| crystal | symmetry | theory | result |
|---|---|---|---|
| Lu2MnSe4 | Fd-3m | r²SCAN | ρ 6.45 g/cm^3; E_hull (compound itself excluded from the hull) 1 meV per atom; atomization energy per atom 4.91 eV atom⁻¹ |
| BaPdHgPb2 | P4/nmm | r²SCAN | ρ 9.97 g/cm^3; atomization energy per atom 2.98 eV atom⁻¹; density of states at the Fermi energy 0.38 per eV per atom |
| BaCo2S4 | I4/m | r²SCAN | ρ 4.19 g/cm^3; E_hull (compound itself excluded from the hull) 127 meV per atom; atomization energy per atom 4.27 eV atom⁻¹ |
| Ca7F12 | P-1 | r2SCAN+rVV10 | ρ 3.00 g/cm^3; E_hull (compound itself excluded from the hull) 49 meV per atom; atomization energy per atom 5.39 eV atom⁻¹ |